CFLaN2 in P21/m, No. 11, at 600 kelvin / r²SCAN / cutoff frequency for 50% of the phonon heat transport: 55 cm^-1 / cutoff frequency for 90% of the phonon heat transport: 210 cm^-1